We ran PBE+D3 on Ga$_{2}$In$_{2}$PSb$_{3}$ (Amm2) and found that its unit cell volume is 476.6 Å³ and its number of formula units Z is 2.
We ran r2SCAN on hexagonal diamond silicon (P6$_{3}$/mmc) and found that its volume of the conventional unit cell (4 atoms) is 80.48 Å³.
When Na2Ta4O11 (R-3c) is calculated with r2SCAN, the cell volume V (hexagonal axes, Z = 6) is 1226 Å³.
When HfTiO4 (P-421m) is calculated with r2SCAN, the volume of the unit cell is 137.6 Å³ and the number of atoms in the cell is 12.